First-principles data

HSE06 gives RbPuNbO6 (C2) a calculated band gap of 3.26 eV.